DFT results

Within r2SCAN+rVV10, LuWN3 [Pna21] is found to have a cell volume V of 231.2 Å³ and a number of atoms in the cell of 20.
Cu2ZnAs2 [C2] was studied in r2SCAN+rVV10, where its cell volume V equals 2859 Å³ and its number of atoms in the cell equals 160.
Within PET-OMat-S (machine-learned potential), HfSn3O8 [Pmmm] is found to have a cell volume V (12 atoms) of 151.9 Å³.
Within DFT (LDA), NiPdSi2 [P4mm] is found to have a cell volume V (Z = 1) of 49.63 Å³.